First-principles data

According to r2SCAN, Sc3Se (I-4, No. 82) has a unit cell volume of 678.6 Å³ and a number of formula units Z of 8.

At the r2SCAN level, NaBa3O (P63/mmc, No. 194) shows a unit cell volume (10 atoms) of 418.2 Å³ and a volume per atom of 41.82 Å³.